Computed values

At the r²SCAN+rVV10 level, RbYI3 (space group P6_3/mmc) shows a transparency bandwidth above the lowest plasmon energy of 2.91 eV, a bandwidth of hyperbolic dispersion of 0.82 eV, a chroma C* of 5, a L* value of 35, a CIELAB a* of 1 and a CIELAB b* of -5.
At the r²SCAN level, KNb3O7 (space group I-4m2) shows a transparency bandwidth above the lowest plasmon energy of 1.39 eV, a bandwidth of hyperbolic dispersion of 0.84 eV, a chroma C* of 35, a L* value of 46, a CIELAB a* of 33 and a CIELAB b* of 11.
According to r²SCAN, Li2MgSn3 (space group P-3m1) has a transparency bandwidth above the lowest plasmon energy of 0.00 eV, a bandwidth of hyperbolic dispersion of 0.00 eV, a chroma C* of 12, a L* value of 97, a CIELAB a* of -3 and a CIELAB b* of 11.
According to r²SCAN, SrPo6Te2 (space group P4/nmm) has a transparency bandwidth above the lowest plasmon energy of 0.00 eV, a bandwidth of hyperbolic dispersion of 0.81 eV, a chroma C* of 4, a L* value of 97, a CIELAB a* of -1 and a CIELAB b* of 4.
According to r²SCAN, LiCaTl (space group P-6m2) has a transparency bandwidth above the lowest plasmon energy of 0.00 eV, a bandwidth of hyperbolic dispersion of 0.00 eV, a chroma C* of 12, a L* value of 86, a CIELAB a* of -3 and a CIELAB b* of 12.
At the r²SCAN level, Li3Au3GeSb2 (space group Imm2) shows a transparency bandwidth above the lowest plasmon energy of 0.00 eV, a bandwidth of hyperbolic dispersion of 0.00 eV, a chroma C* of 36, a L* value of 89, a CIELAB a* of -8 and a CIELAB b* of 36.
At the r²SCAN+rVV10 level, Hg2InNbF6 (space group P-31m) shows a transparency bandwidth above the lowest plasmon energy of 1.85 eV, a bandwidth of hyperbolic dispersion of 3.76 eV, a chroma C* of 7, a L* value of 76, a CIELAB a* of 4 and a CIELAB b* of -6.
According to r²SCAN, Rh3Zn (space group I4/mmm) has a transparency bandwidth above the lowest plasmon energy of 0.00 eV, a bandwidth of hyperbolic dispersion of 0.00 eV, a L* value of 88 and a smallest eigenvalue of the plasma frequency tensor of 3.19 eV.
According to r²SCAN, ScZrPt2 (space group Fm-3m) has a transparency bandwidth above the lowest plasmon energy of 0.00 eV, a bandwidth of hyperbolic dispersion of 0.00 eV, a chroma C* of 46, a L* value of 79, a CIELAB a* of -8 and a CIELAB b* of 45.
At the r²SCAN+rVV10 level, KCu2S2 (space group I4/mmm) shows a transparency bandwidth above the lowest plasmon energy of 0.50 eV, a bandwidth of hyperbolic dispersion of 0.21 eV, a chroma C* of 33, a L* value of 53, a CIELAB a* of -23 and a CIELAB b* of 23.
At the r²SCAN level, Li2Zr5S8 (space group C2/m) shows a transparency bandwidth above the lowest plasmon energy of 0.00 eV, a bandwidth of hyperbolic dispersion of 0.00 eV, a chroma C* of 33, a L* value of 54, a CIELAB a* of 33 and a CIELAB b* of 3.
At the r²SCAN+rVV10 level, orthorhombic CuS (space group Cmcm) shows a transparency bandwidth above the lowest plasmon energy of 0.42 eV, a bandwidth of hyperbolic dispersion of 1.02 eV, a chroma C* of 15, a L* value of 51, a CIELAB a* of -4 and a CIELAB b* of -14.
According to r²SCAN, Sr2Pt (space group Fm-3m) has a transparency bandwidth above the lowest plasmon energy of 0.00 eV, a bandwidth of hyperbolic dispersion of 0.00 eV, a chroma C* of 27, a L* value of 87, a CIELAB a* of -15 and a CIELAB b* of 23.
According to r²SCAN, Li3MgPt2Ge2 (space group P-4m2) has a transparency bandwidth above the lowest plasmon energy of 0.00 eV, a bandwidth of hyperbolic dispersion of 0.00 eV, a chroma C* of 62, a L* value of 84, a CIELAB a* of 4 and a CIELAB b* of 61.
According to r²SCAN+rVV10, LiBaBiTe (space group I4/mmm) has a transparency bandwidth above the lowest plasmon energy of 0.00 eV, a chroma C* of 30, a L* value of 51, a CIELAB a* of 30 and a CIELAB b* of -2.
According to r²SCAN+rVV10, Li2Y2S3 (space group R-3m) has a transparency bandwidth above the lowest plasmon energy of 1.03 eV, a bandwidth of hyperbolic dispersion of 1.23 eV, a chroma C* of 16, a L* value of 73, a CIELAB a* of -15 and a CIELAB b* of -3.
At the r²SCAN level, Pt4Al5Si3 (space group I-42m) shows a transparency bandwidth above the lowest plasmon energy of 0.00 eV, a bandwidth of hyperbolic dispersion of 0.00 eV, a chroma C* of 57, a L* value of 84, a CIELAB a* of 5 and a CIELAB b* of 57.
At the r²SCAN level, MgPt2Al4 (space group R-3m) shows a transparency bandwidth above the lowest plasmon energy of 0.00 eV, a bandwidth of hyperbolic dispersion of 0.00 eV, a chroma C* of 24, a L* value of 57, a CIELAB a* of 12 and a CIELAB b* of -21.
At the r²SCAN+rVV10 level, NaBe2As2 (space group I4/mmm) shows a transparency bandwidth above the lowest plasmon energy of 1.35 eV, a bandwidth of hyperbolic dispersion of 2.18 eV, a chroma C* of 65, a L* value of 82, a CIELAB a* of -9 and a CIELAB b* of 64.
At the r²SCAN+rVV10 level, LiBe2O2 (space group R-3m) shows a transparency bandwidth above the lowest plasmon energy of 3.76 eV, a bandwidth of hyperbolic dispersion of 2.04 eV, a chroma C* of 68, a L* value of 79, a CIELAB a* of -12 and a CIELAB b* of 67.